Ca5SeS3Te (space group Cm) (on the lattice of Sr5SeS3Te) was studied in r2SCAN meta-GGA, where its ⟨dNN⟩ equals 2.971 Å and its mean distance between the calcium site and the 6 closest atoms equals 3.119 Å.

Within HSE06 hybrid DFT, CO₃Pb (space group No. 155) (using the BaCO₃ cell parameters) is found to have a ⟨dNN⟩ of 1.574 Å and a mean distance between the lead site and the 6 closest atoms of 2.692 Å.

Within r2SCAN meta-GGA, the (0 0 1) surface plane of Nb₂Pt₃ (space group No. 71) (14.2 Å thick film) is found to have a ⟨dNN⟩ of 2.758 Å, a slab thickness between the outermost nuclei of 12.64 Å and a shortest interatomic contact of 2.741 Å.

F₆InTl (space group No. 148) (using the TlGaF₆ cell parameters) was studied in r2SCAN meta-GGA, where its ⟨dNN⟩ equals 2.075 Å and its mean distance between the indium site and the 6 closest atoms equals 2.064 Å.

Within r2SCAN meta-GGA, ordered Ga₀.₃₇₅Al₀.₆₂₅P₀.₁₂₅As₀.₈₇₅ (space group No. 6) (using the In₃Al₅PAs₇ cell parameters) is found to have a ⟨dNN⟩ of 2.500 Å and a mean distance between the gallium site and the 4 closest atoms of 2.519 Å.

Within r²SCAN+D3(BJ), Bi₄Br₂Ru (space group No. 87) (ε_biax = +3% in the (110) plane, all other strains zero) is found to have a ⟨dNN⟩ of 2.879 Å, a shortest bond length from Ru to its first coordination sphere of 2.769 Å and a maximum first-shell Ru–neighbour separation r_max of 2.941 Å.

LiLuPdSn (space group No. 216) (using the LiLuNiSn cell parameters) was studied in HSE06 hybrid DFT, where its ⟨dNN⟩ equals 2.788 Å and its mean distance between the palladium site and the 8 closest atoms equals 2.788 Å.

ordered Ge₀.₁₂₅Si₀.₈₇₅ (space group No. 115) (-4.5% uniaxial deformation along [001], cell otherwise fixed) was studied in r2SCAN meta-GGA, where its ⟨dNN⟩ equals 2.327 Å, its shortest bond length from Ge to its first coordination sphere equals 2.353 Å and its maximum first-shell Ge–neighbour separation r_max equals 2.353 Å.

The (0 0 1) surface plane of Nb₂Si₆Ta (space group No. 21) (13.1 Å thick film) was studied in r2SCAN meta-GGA, where its ⟨dNN⟩ equals 2.567 Å, its slab thickness between the outermost nuclei equals 11.03 Å and its shortest interatomic contact equals 2.537 Å.

Within r2SCAN meta-GGA, the (0 0 1) surface plane of Ni₂PdSn₄ (space group No. 12) (15.2 Å thick film) is found to have a ⟨dNN⟩ of 2.611 Å, a slab thickness between the outermost nuclei of 13.57 Å and a shortest interatomic contact of 2.465 Å.

Within rVV10, a sheet of MnCo2Se6 (space group C2/m) (2 layers) is found to have a ⟨dNN⟩ of 2.407 Å, a thickness d from the bottommost to the topmost atom of 8.470 Å and an average interlayer distance d of 5.541 Å.

Within HSE06 hybrid DFT, Ba2CaO3 (space group Immm) (on the lattice of Ba2SrO3) is found to have a ⟨dNN⟩ of 2.605 Å and a mean distance between the calcium site and the 6 closest atoms of 2.592 Å.

Within GGA-PBEsol, the (101̄0) surface plane of Co₂Fe₇ (space group No. 164) (13.7 Å thick film) is found to have a ⟨dNN⟩ of 2.378 Å, a slab thickness between the outermost nuclei of 12.49 Å and a shortest interatomic contact of 2.258 Å.

Within r2SCAN meta-GGA, Cs2NiTeO6 (space group P-3m1) (on the lattice of Cs2PdTeO6) (remark: doubtful: two programs disagree under PBEsol) is found to have a ⟨dNN⟩ of 2.206 Å.

Within r²SCAN+D3(BJ), Se₃TeVW (space group No. 156) (using the NbWSe₃Te cell parameters) is found to have a ⟨dNN⟩ of 2.555 Å and a mean distance between the vanadium site and the 6 closest atoms of 2.588 Å.

Within r2SCAN meta-GGA, Al₃CoNi₂ (space group No. 65) (using the Ru₂CoAl₃ cell parameters) is found to have a ⟨dNN⟩ of 2.533 Å and a mean distance between the nickel site and the 14 closest atoms of 2.713 Å.

Within r2SCAN meta-GGA, the (112̄0) surface plane of As₃BGa₄Sb₂ (space group No. 160) (6.0 Å thick film) is found to have a ⟨dNN⟩ of 2.391 Å, a slab thickness between the outermost nuclei of 4.901 Å and a shortest interatomic contact of 2.247 Å.

GaTi₃Zn₂ (space group No. 164) (using the Sc₃Zn₂Ga cell parameters) was studied in r2SCAN meta-GGA, where its ⟨dNN⟩ equals 2.837 Å and its Ti-site bond distance averaged over the first neighbor shell equals 3.032 Å.

Mg3Sc3Zn2Al (space group P-62m) (on the lattice of Mg3Y3Zn2Al) was studied in r2SCAN meta-GGA, where its ⟨dNN⟩ equals 2.934 Å and its mean distance between the scandium site and the 11 closest atoms equals 3.250 Å.

The (1 1 0) surface plane of AuMoZr₂ (space group No. 123) (7.2 Å thick film) was studied in r2SCAN meta-GGA, where its ⟨dNN⟩ equals 2.820 Å, its slab thickness between the outermost nuclei equals 4.739 Å and its shortest interatomic contact equals 2.738 Å.

Within r²SCAN+D3(BJ), ScSeF (space group C2/m) (on the lattice of InSeF) is found to have a ⟨dNN⟩ of 2.250 Å and a Sc-site bond distance averaged over the first neighbor shell of 2.083 Å.

Within r2SCAN meta-GGA, the (110) surface of VMo2 (space group Cmcm) (12.0 Å film) is found to have a ⟨dNN⟩ of 2.545 Å, a slab thickness between the outermost nuclei of 11.08 Å and a shortest interatomic contact of 2.332 Å.

The (100) surface of Li2BaAs2 (space group I4/mmm) (13.5 Å film) was studied in HSE06 hybrid DFT, where its ⟨dNN⟩ equals 2.683 Å, its slab thickness between the outermost nuclei equals 12.28 Å and its shortest interatomic contact equals 2.442 Å.

AlCoMn (space group No. 107) (using the MnCoGa cell parameters) was studied in GGA-PBEsol, where its ⟨dNN⟩ equals 2.466 Å and its mean distance between the aluminum site and the 14 closest atoms equals 2.683 Å.

Within r2SCAN meta-GGA, ordered Cd₀.₂₅Zn₀.₇₅Te (space group No. 215) (using the PbZn₃Te₄ cell parameters) is found to have a ⟨dNN⟩ of 2.763 Å and a mean distance between the cadmium site and the 4 closest atoms of 2.882 Å.

Within r²SCAN+D3(BJ), a 2D slab of In₂S₃ (space group No. 55) (number of layers: 1) is found to have a ⟨dNN⟩ of 2.489 Å, a thickness d from the bottommost to the topmost atom of 3.452 Å, a length of lattice vector a of 3.776 Å and a lattice constant b of 11.80 Å.

Within r2SCAN meta-GGA, ordered Mg₀.₈Cd₀.₂O (space group No. 12) (using the Mg₄ZnO₅ cell parameters) is found to have a ⟨dNN⟩ of 2.036 Å and a mean distance between the cadmium site and the 6 closest atoms of 2.232 Å.

Within r2SCAN meta-GGA, hexagonal CW (space group No. 187) (shear strain of +2.25% between the [0001] and [112̄0] directions) is found to have a ⟨dNN⟩ of 2.179 Å, a shortest bond length from W to its first coordination sphere of 2.179 Å and a maximum first-shell W–neighbour separation r_max of 2.221 Å.

LaOs2Ge2 (space group I4/mmm) (on the lattice of PuOs2Ge2) was studied in GGA-PBEsol, where its ⟨dNN⟩ equals 2.580 Å and its mean distance between the lanthanum site and the 16 closest atoms equals 3.233 Å.

The (1 0 0) surface plane of Al₂Mg₇Zn₂ (space group No. 12) (10.6 Å thick film) was studied in r2SCAN meta-GGA, where its ⟨dNN⟩ equals 2.753 Å, its slab thickness between the outermost nuclei equals 9.391 Å and its shortest interatomic contact equals 2.649 Å.

Within GGA-PBEsol, the (1 1 1) surface plane of CmO₂ (space group No. 225) (9.3 Å thick film) is found to have a ⟨dNN⟩ of 2.299 Å, a slab thickness between the outermost nuclei of 7.659 Å and a shortest interatomic contact of 2.279 Å.

Within r2SCAN meta-GGA, the (110) surface of YHf4Ru5 (space group P4/mmm) (6.9 Å film) is found to have a ⟨dNN⟩ of 2.729 Å, a slab thickness between the outermost nuclei of 5.171 Å and a shortest interatomic contact of 2.645 Å.